Simulation summary

r²SCAN run on bismuth arsenide (space group R3m) finished: volume of the unit cell (hexagonal axes, 6 atoms) = 172.0 Å³, volume per atom = 28.67 Å³
BLYP run on TiB (space group Pnma) finished: volume of the unit cell (Z = 4) = 87.52 Å³